Compound; Space group; System; experiment; Theory; Remark; Result
MnAlB; C2/m; +3.6% biaxial strain in the (001) plane, other dimensions held; -; PBEsol; -; calculated bandgap energy 0.00 eV
Ni3O8; R-3; N_O defect (4-fold site), site fraction 1/24; -; r²SCAN; not the ground state; energy of substitution 1.14 eV
In2PdSc; I4/mmm; -; -; r²SCAN; -; "absorption cross section per particle volume (C_abs/V) for a small sphere immersed in water, 400 to 700 nm 16 μm²/μm³; absorption cross section per particle volume (C_abs/V) for a small sphere immersed in water, 700 to 1350 nm 4.4 μm²/μm³"
fcc Al(111)/cubic C(111), fit 2; -; -; Al on C (diamond): Schottky barrier for holes 0.85 eV (hydrogen-terminated surface); r2SCAN+rVV10 with HSE06 band edges; this method failed a lab check: a barrier's change between two metals on one substrate; "electron injection barrier 4.19 eV; hole injection barrier 1.11 eV"
RbKCuCl4; P21/m; -; -; r2SCAN+rVV10 shifted to the HSE06 gap; -; "calculated absorption threshold measured from the band-gap energy 0.01 eV; direct absorption edge (α = 10 μm⁻¹) 3.21 eV; linear absorption coefficient (direct transitions, 589 nm) 0.00 per μm; ideal solar cell efficiency η (thickness L = 0.5 μm, direct absorption) 12.1 %"
Sc2CoO4; Fd-3m; -; -; HSE06; -; highest Co on-site moment magnitude within atom-centered spheres 2.58 μ_B
Y2AgAl8; P4/mmm; -; -; r²SCAN; -; formation energy per atom -0.29 eV atom⁻¹
Ba5Sb2OSe; P4/mmm; -; -; r2SCAN+rVV10; -; "energy above the hull (EAH) 51 meV per atom; crystal binding energy relative to isolated atoms 4.37 eV atom⁻¹; D_calc 5.15 g/cm³; formation energy E_f calculated with spin–orbit coupling (SOC) -1.893 eV atom⁻¹"